{"formula": "Tl₂ZnI₃Cl", "sg": "P2₁, no. 4", "xc": "PET-OMAD-S (machine-learned potential)", "unit cell volume (Z = 2) [Å³]": 506.2}
{"formula": "TiTaCuC", "sg": "R3m, no. 160", "xc": "PBEsol", "unit cell volume (hexagonal axes) [Å³]": 157.6, "number of formula units Z": 3}
{"formula": "Ca₂Zn₃Al", "sg": "P6₃/mmc, no. 194", "xc": "PBEsol", "conventional cell volume [Å³]": 233.1, "number of formula units Z": 2}
{"formula": "CaScHf2Ni2CuSn2Sb2", "sg": "R3m", "xc": "r2SCAN", "unit cell volume (hexagonal axes) [Å³]": 702.6, "number of atoms in the cell": 33, "volume per atom [Å³]": 21.29}
{"formula": "Ta₃CS₂", "sg": "Amm2, no. 38", "xc": "PBEsol", "volume of the unit cell (Z = 4) [Å³]": 365.5}
{"formula": "Rb₃Mn₄CuP₄", "sg": "I4/mmm, no. 139", "xc": "r2SCAN", "cell volume [Å³]": 551.8, "number of atoms in the cell": 24, "volume per atom [Å³]": 22.99}
{"formula": "Ca₂BeSi₃", "sg": "P6/mmm, no. 191", "xc": "r2SCAN", "cell volume V [Å³]": 234.8, "number of atoms in the cell": 12}
{"formula": "PdSi₂Se₅", "sg": "Amm2, no. 38", "xc": "optB86b-vdW", "unit cell volume [Å³]": 405.8, "number of formula units Z": 2}
{"formula": "ZrPb3", "sg": "I4/mmm", "xc": "SevenNet-l3i5 (machine-learned potential)", "volume of the unit cell (Z = 2) [Å³]": 219.8}
{"formula": "Zr₄C₂SbP", "sg": "P6̄m2, no. 187", "xc": "HISS", "unit cell volume (Z = 1) [Å³]": 132.7, "volume per atom [Å³]": 16.59}
{"formula": "Cu₂Al₃", "sg": "P3̄m1, no. 164", "xc": "PBE", "volume of the conventional unit cell [Å³]": 74.99, "number of formula units Z": 1}
{"formula": "eitelite Na₂Mg(CO₃)₂", "xc": "BLYP", "unit cell volume (hexagonal axes) [Å³]": 366.3, "number of atoms in the cell": 33}
{"formula": "In₄PAs₃", "sg": "Amm2, no. 38", "xc": "PET-MAD-S 1.6 (machine-learned potential)", "cell volume [Å³]": 443.6, "number of atoms in the cell": 16, "volume per atom [Å³]": 27.73}
{"formula": "Cd₃ZnTe₄", "sg": "Pm, no. 6", "xc": "Stillinger-Weber (force field)", "unit cell volume [Å³]": 259.9, "number of formula units Z": 1}
{"formula": "K4SnSe4", "sg": "P-421c", "xc": "PBE", "cell volume V (Z = 2) [Å³]": 657.2, "volume per atom [Å³]": 36.51}
{"formula": "Hg₂Ag₃", "sg": "C2/m, no. 12", "xc": "BEEF-vdW", "volume of the conventional unit cell (10 atoms) [Å³]": 208.7}
{"formula": "Rb₂CaMgSb₂", "sg": "P4̄m2, no. 115", "xc": "r2SCAN", "cell volume (Z = 1) [Å³]": 225.3, "volume per atom [Å³]": 37.54}
{"formula": "Tb5C2Br9", "sg": "P21/c", "xc": "r2SCAN+rVV10", "cell volume (Z = 4) [Å³]": 1809}
{"formula": "AuGaSnS₄", "sg": "I4̄, no. 82", "xc": "PBEsol", "unit cell volume (14 atoms) [Å³]": 320.4}
{"formula": "CrV2CN2", "sg": "Fmmm", "xc": "r2SCAN", "remark": "doubtful", "conventional cell volume (24 atoms) [Å³]": 212.6}
{"formula": "Pb₃SnTe₂Se₂", "sg": "C2/m, no. 12", "xc": "SevenNet-0 (machine-learned potential)", "cell volume V (Z = 2) [Å³]": 514.1}
{"formula": "defect chalcopyrite ZnGa₂Se₄", "xc": "PBE+D3(BJ)", "volume of the unit cell (Z = 2) [Å³]": 331.4}
{"formula": "InGa₂N₂As", "sg": "P3m1, no. 156", "xc": "HISS", "unit-cell volume [Å³]": 95.07, "number of formula units Z": 1, "volume per atom [Å³]": 15.84}
{"formula": "HfTi₂Si₂", "sg": "I4/mmm, no. 139", "xc": "r2SCAN+rVV10", "volume of the unit cell (10 atoms) [Å³]": 163.2}
{"formula": "C₄H₁₄F₆N₈S₂Si", "sg": "P1̄, no. 2", "xc": "r2SCAN+rVV10", "unit cell volume [Å³]": 331.1, "number of formula units Z": 1}
{"formula": "zinc-blende ZnS", "xc": "PBEsol", "conventional cell volume (Z = 4) [Å³]": 154.1}
{"formula": "RuAl", "sg": "Pm, no. 6", "xc": "PBEsol", "volume of the conventional unit cell (Z = 4) [Å³]": 108.8}
{"formula": "Tm₂CdS₄ thiospinel", "xc": "r2SCAN", "conventional cell volume [Å³]": 1373, "number of atoms in the cell": 56, "volume per atom [Å³]": 24.51}
{"formula": "In₄GaPb₅", "sg": "P4/mmm, no. 123", "xc": "PBEsol", "conventional cell volume [Å³]": 271.1, "number of atoms in the cell": 10}
{"formula": "Sn₂Pb₂SeTe₃", "sg": "Cmmm, no. 65", "xc": "HSE06", "unit cell volume [Å³]": 518.2, "number of atoms in the cell": 16, "volume per atom [Å³]": 32.39}
{"formula": "Ba2BiFeS5", "sg": "Pnma", "xc": "r2SCAN0", "unit-cell volume [Å³]": 983.5, "number of atoms in the cell": 36}
{"formula": "wurtzite AlN", "xc": "optB88-vdW", "unit cell volume [Å³]": 42.32, "number of atoms in the cell": 4, "volume per atom [Å³]": 10.58}